Crystal  Space group  Theory  Result
Mg3CuGa3  C2/m  r²SCAN  unscreened Drude plasma frequency ħω_p 5.69 eV; minimum unscreened plasma energy over polarizations 4.79 eV; energy of the lowest-lying plasmon 13.35 eV; negative of the ratio of the real to the imaginary part of the permittivity at 633 nm 0.25; solar absorptivity of the opaque material 31 %; daylight transmission at 10 nm thickness 18 %
Zr6TiGa2  P-62m  r²SCAN  unscreened Drude plasma frequency ħω_p 2.86 eV; energy of the lowest-lying plasmon 16.08 eV; negative of the ratio of the real to the imaginary part of the permittivity at 633 nm 0.13; solar absorptivity of the opaque material 41 %; daylight transmission at 10 nm thickness 23 %; width of the hyperbolic frequency range 0.00 eV
Ta4Ir5Al  Pmmm  r²SCAN  unscreened Drude plasma frequency ħω_p 5.95 eV; minimum unscreened plasma energy over polarizations 3.28 eV; energy of the lowest-lying plasmon 15.69 eV; solar absorptivity of the opaque material 40 %; daylight transmission at 10 nm thickness 20 %; width of the hyperbolic frequency range 0.00 eV
HfZnGa6  P4/mmm  r²SCAN  unscreened Drude plasma frequency ħω_p 5.85 eV; minimum unscreened plasma energy over polarizations 5.52 eV; energy of the lowest-lying plasmon 14.45 eV; negative of the ratio of the real to the imaginary part of the permittivity at 633 nm 0.65; solar absorptivity of the opaque material 24 %; daylight transmission at 10 nm thickness 9 %
YMg2Si2  I4/mmm  r²SCAN  unscreened Drude plasma frequency ħω_p 5.01 eV; minimum unscreened plasma energy over polarizations 4.30 eV; energy of the lowest-lying plasmon 14.31 eV; solar absorptivity of the opaque material 43 %; daylight transmission at 10 nm thickness 29 %; width of the hyperbolic frequency range 0.00 eV
Cu3Sn4O12  Im-3  r²SCAN  unscreened Drude plasma frequency ħω_p 0.90 eV; energy of the lowest-lying plasmon 0.41 eV; interband threshold energy Eib 1.33 eV; energy width of the transparent range above the plasmon 0.92 eV; solar absorptivity of the opaque material 80 %; daylight transmission at 10 nm thickness 66 %
C16 Zr2Ni  I4/mcm  r²SCAN  unscreened Drude plasma frequency ħω_p 3.05 eV; minimum unscreened plasma energy over polarizations 2.67 eV; energy of the lowest-lying plasmon 16.88 eV; negative of the ratio of the real to the imaginary part of the permittivity at 633 nm 0.48; solar absorptivity of the opaque material 34 %; daylight transmission at 10 nm thickness 22 %
Ta2Ga2Al  C2/c  r²SCAN  unscreened Drude plasma frequency ħω_p 3.76 eV; minimum unscreened plasma energy over polarizations 3.53 eV; energy of the lowest-lying plasmon 18.45 eV; solar absorptivity of the opaque material 47 %; daylight transmission at 10 nm thickness 23 %; width of the hyperbolic frequency range 0.00 eV
Li2Mg3Ir2Al  P-4m2  r²SCAN  unscreened Drude plasma frequency ħω_p 5.67 eV; minimum unscreened plasma energy over polarizations 5.24 eV; energy of the lowest-lying plasmon 6.05 eV; negative of the ratio of the real to the imaginary part of the permittivity at 633 nm 0.70; solar absorptivity of the opaque material 31 %; daylight transmission at 10 nm thickness 30 %
HfTiPd  I4mm  r²SCAN  unscreened Drude plasma frequency ħω_p 4.51 eV; minimum unscreened plasma energy over polarizations 4.11 eV; energy of the lowest-lying plasmon 13.24 eV; negative of the ratio of the real to the imaginary part of the permittivity at 633 nm 0.29; solar absorptivity of the opaque material 39 %; daylight transmission at 10 nm thickness 19 %
Zr2CrB6  P6/mmm  r²SCAN  unscreened Drude plasma frequency ħω_p 3.30 eV; energy of the lowest-lying plasmon 21.26 eV; solar absorptivity of the opaque material 47 %; daylight transmission at 10 nm thickness 26 %; width of the hyperbolic frequency range 0.00 eV; average interband ε₂ between 800 and 2500 nm 35
EuRuB  P4/nmm  r2SCAN+rVV10  unscreened Drude plasma frequency ħω_p 2.82 eV; minimum unscreened plasma energy over polarizations 1.10 eV; energy of the lowest-lying plasmon 13.05 eV; solar absorptivity of the opaque material 59 %; daylight transmission at 10 nm thickness 48 %; width of the hyperbolic frequency range 0.00 eV
Ba3Zn5  P63/mmc  r²SCAN  unscreened Drude plasma frequency ħω_p 3.08 eV; minimum unscreened plasma energy over polarizations 1.72 eV; energy of the lowest-lying plasmon 9.27 eV; negative of the ratio of the real to the imaginary part of the permittivity at 633 nm 0.70; solar absorptivity of the opaque material 41 %; daylight transmission at 10 nm thickness 44 %
LaNi2Sb2  C2/m  r²SCAN  unscreened Drude plasma frequency ħω_p 3.99 eV; minimum unscreened plasma energy over polarizations 3.55 eV; energy of the lowest-lying plasmon 14.87 eV; solar absorptivity of the opaque material 48 %; daylight transmission at 10 nm thickness 32 %; width of the hyperbolic frequency range 0.00 eV
Mn2As  P4/nmm  r²SCAN  unscreened Drude plasma frequency ħω_p 2.92 eV; minimum unscreened plasma energy over polarizations 1.59 eV; energy of the lowest-lying plasmon 17.50 eV; solar absorptivity of the opaque material 53 %; daylight transmission at 10 nm thickness 27 %; width of the hyperbolic frequency range 0.00 eV
Pd7GeP2  I4/mmm  r²SCAN  unscreened Drude plasma frequency ħω_p 3.90 eV; minimum unscreened plasma energy over polarizations 2.72 eV; energy of the lowest-lying plasmon 16.97 eV; negative of the ratio of the real to the imaginary part of the permittivity at 633 nm 0.29; solar absorptivity of the opaque material 40 %; daylight transmission at 10 nm thickness 25 %